{"formula": "GaPO4", "sg": "C2221", "xc": "vdW-DF2", "cell volume (24 atoms) [Å³]": 349.3, "volume per atom [Å³]": 14.55}